When Sn2C13Si (space group P3m1, No. 156) is calculated with GFN1-xTB (tight binding), the unit cell volume (Z = 1) is 135.7 Å³ and the volume per atom is 8.484 Å³.
When ordered AgBTe1.5Se0.5 (space group C2, No. 5) is calculated with GGA-PBEsol, the unit cell volume (16 atoms) is 352.1 Å³.